[PBEsol] NiCu2Al (F-43m), on the lattice of PtCu2Al: lowest Γ-point phonon frequency excluding acoustic modes (imaginary reported as negative) = 127.4 1/cm
[PET-OMAD-S (machine-learned potential)] AgHg2InTe4 (I-42m, no. 121): lowest Γ-point phonon frequency excluding acoustic modes (imaginary reported as negative) = 18.63 1/cm